Calculated properties

Calculations on TiIrHgAl (space group No. 216) with PBEsol yield a volume of the conventional unit cell of 253.3 Å³ and a number of atoms in the cell of 16.